Crystal	Symmetry	Case	Method	Remark	Result
LaFe₂H₆ (101̄1) surface	P6/mmm	-	r2SCAN	-	WF 3.6 eV
ordered Ge₀.₄₃₇₅Si₀.₅₆₂₅	Pm	substitutional As on the Ge site, 1b position, fractional coordinates 0.38, 0.5, 1.0, optimal growth conditions for forming the defect	r2SCAN with HSE06 band edges	further charges may be stable	energy of formation for net charge +1 with the electron chemical potential at the VBM 0.04 eV; energy of formation for net charge 0 with the electron chemical potential at the VBM 1.00 eV
Zn3(BO3)2	P-1	holes	r2SCAN + spin-orbit coupling	-	thermopower at 600 K for a doping level of 1e+18 cm⁻³ 745 uV/K; thermopower at 600 K for a doping level of 1e+19 cm⁻³ 546 uV/K; thermopower at 600 K for a doping level of 1e+20 cm⁻³ 348 uV/K; thermopower at 600 K for a doping level of 1e+21 cm⁻³ 149 uV/K
Pb₅Ti₅O₁₄	P1	-	r2SCAN+U	-	C45 -9.4 GPa; C46 3.1 GPa; C56 18.2 GPa
Ca4Pd3	C2/m	-	r2SCAN	-	ε″ (interband, 0.5 eV) 53; ε″ (interband, 0.75 eV) 25; ε″ (interband, 1 eV) 18; ε″ (interband, 1.25 eV) 16; ε″ (interband, 1.5 eV) 14; ε″ (interband, 2 eV) 6.5
Na₃NiOs₂O₉	P3̄m1	-	r2SCAN+U	-	ρ × λ (worst axis) 329 ×10⁻¹⁶ Ω m²
BaHfN2	P4/nmm	at 300 K	r2SCAN	-	frequency ω at which the normalized cumulative κL reaches 50% 72 cm^-1; frequency ω at which the normalized cumulative κL reaches 90% 391 cm^-1
La₅Zn₅Ga₂	C2/m	-	r2SCAN	-	cell volume per atom 26 Å^3/atom
Ba₃Mg₂In₄	C2/m	-	r2SCAN	-	ε″ (interband, 3 eV) 11; ε″ (interband, 5 eV) 4.3
Fr₂WOCl₅	I4mm	-	r2SCAN+U+rVV10	-	net spin moment 0.0 μ_B/atom
V3Ru4Zn	Pmmm	-	r2SCAN	-	shortest V–Ru bond length 2.51 Å; shortest Ru–Zn bond length 2.59 Å
RbK₂TlCl₄	P2/m	-	r2SCAN+rVV10	-	energy above the hull (EAH) 12 meV/atom; atomization energy per atom 3.29 eV/atom; calculated density 3.32 g/cm³; formation energy with SOC -1.984 eV/atom
Cu₄Au₃In	Pmma	-	r2SCAN	-	reflectivity (450 nm) 55 %; reflectivity (550 nm) 68 %; reflectivity (633 nm) 80 %; reflectivity (650 nm) 81 %
Na₃BiO(OH)₄·2H₂O	P1̄	free holes	r2SCAN + spin-orbit coupling	The holes are so heavy that they may hop rather than move in bands, which the calculation assumes	peak relaxation-time-normalized power factor at 300 K 6.9 ×10¹⁰ W/(m K² s); peak relaxation-time-normalized power factor at 600 K 9.4 ×10¹⁰ W/(m K² s); peak relaxation-time-normalized power factor at 900 K 9.7 ×10¹⁰ W/(m K² s)
Ca₄AgCd₃	R3̄m	-	r2SCAN	-	ε″ (interband, 0.5 eV) 45; ε″ (interband, 0.75 eV) 9.9; ε″ (interband, 1 eV) 3.7; ε″ (interband, 1.25 eV) 2.5; ε″ (interband, 1.5 eV) 2.5; ε″ (interband, 2 eV) 4.2
Na₈OI₃Br₃	R3̄m	-	r2SCAN+rVV10	-	average net Bader charge per Na atom 0.86 e; average net Bader charge per O atom -1.63 e; average net Bader charge per I atom -0.86 e; average net Bader charge per Br atom -0.89 e
tetragonal SnO₂ (101) deposited on hexagonal MoS₂ (0001)	-	-	r2SCAN+rVV10	-	separation work 0.43 J/m2; minimum interfacial distance 2.85 Å; interfacial dipole shift 0.46 eV
CrAg₃Se₄	P4̄3m	-	PET-OMat-S (machine-learned potential)	-	lowest optical-branch frequency at the BZ center (negative for an imaginary mode) 29.37 cm^-1
Li₃Mg₂NpO₆	C2/m	-	r2SCAN	-	net spin moment 0.2 μ_B/atom
BaLa₂PtO₅	P4/mbm	Pt vacancy	r2SCAN with HSE06 band edges	further charges may be stable	transition level (2+/−) above Ev 0.14 eV; transition level (2+/−) below Ec 3.53 eV; double acceptor level (−/2−) above Ev 0.56 eV; double acceptor level (−/2−) below Ec 3.11 eV
C₇H₅FN₂S	P2₁/c	-	r2SCAN+rVV10 shifted to the HSE06 gap	-	n(0) 1.90; ion-clamped dielectric constant 3.62; real refractive index (589 nm) 1.97; birefringence Δn at long wavelengths 0.431; refractive-index anisotropy at 589 nm 0.499; Vd 17
Cd₃O₂S	Cc	free holes	HSE06 + spin-orbit coupling	-	thermopower at 300 K for a doping level of 1e+18 cm⁻³ 546 uV/K; thermopower at 300 K for a doping level of 1e+19 cm⁻³ 350 uV/K; thermopower at 300 K for a doping level of 1e+20 cm⁻³ 174 uV/K; thermopower at 300 K for a doping level of 1e+21 cm⁻³ 74 uV/K
cubic TlBr (110) deposited on cubic RbI (100)	-	-	r2SCAN+rVV10	-	separation work 0.268 J/m2; minimum interfacial distance 3.41 Å; interfacial dipole shift 0.302 eV
MgCd4Se5	I-4	Mg vacancy	r2SCAN+rVV10 with HSE06 band edges	further charges may be stable	unpaired-electron count n_unp at a net charge of +2 0.00; unpaired-electron count n_unp at a net charge of -1 1; unpaired-electron count n_unp at a net charge of -2 0.00
tetragonal TeO₂ (100) deposited on monoclinic ScNbO₄ (010)	-	-	r2SCAN+rVV10	-	separation work 0.53 J/m2; minimum interfacial distance 2.14 Å; interfacial dipole shift -0.50 eV
PtScF₆	P1̄	-	r2SCAN	-	average atomic basin volume of platinum from Bader analysis 14.6 Å3; average atomic basin volume of scandium from Bader analysis 8.3 Å3; average atomic basin volume of fluorine from Bader analysis 14.7 Å3
ZrMoSnSe₆	P3m1	-	r2SCAN+rVV10	-	DOS within ~0.2 eV of EF 0.229 states/eV per atom
LiLaAu₂Zn₂	C2/m	-	PBEsol	-	cell volume per atom 19 Å^3/atom
RhSbS	P2₁3	-	GW (G0W0 from r2SCAN)	-	quasiparticle renormalization factor Z at the VBM 0.76; CBM quasiparticle weight Z 0.75
K₂FeCl₄	P2₁	-	r2SCAN+U+rVV10	-	electron density-of-states effective mass 30 mₑ; effective density of states for electrons at T = 300 K 4e+21 cm^-3; separation between the lowest conduction band and the next one of the same spin 0.30 eV; hole effective mass 19 mₑ; hole DOS mass mdh 11 mₑ; VB effective density of states at 300 K 8.7e+20 cm^-3
SrZrO₃	P2₁/c	-	DD-r2SCANH with spin-orbit coupling	-	calculated band gap 7.0 eV
K4TeO5	I4	-	r2SCAN	-	energy above the hull (EAH) 0.0 meV/atom; atomization energy per atom 3.59 eV/atom; calculated density 3.38 g/cm³; formation energy with SOC -1.593 eV/atom